DFT results

trigonal NiGa2S4 [P-3m1, #164] / r2SCAN+D3(BJ) (remark: not the ground state) / unit-cell parameter a: 3.609 Å / length of lattice vector c: 11.98 Å / calculated density: 4.010 g/cm3 / mean nearest-neighbour (NN) spacing: 2.258 Å / average interlayer spacing: 11.98 Å [measured: a = 3.625, c = 11.996 Å (FeGa2S4 type)]
β-GaSe / r2SCAN+rVV10 / calculated density: 5.02 g/cm3 / energy above the lowest-energy combination of other phases: -90 meV/atom / cohesive energy per atom: 3.54 eV/atom [measured: density = 5.03 g/cm³ (hexagonal)]
half-Heusler LiZnAs [F-43m], -2% biaxial strain in the (001) plane / LDA / elastic strain energy: 5.728 meV/atom / mean in-plane stress (negative in compression): -2.833 GPa
Fe2S3 [Cmc21] / r2SCAN / formation energy: -0.46 eV/atom